DFT results

| Formula | Space group | Theory | Unit-cell volume (4 atoms) [Å³] |
|---|---|---|---|
| Ni₂CuIn | #47 | PBEsol | 51.23 |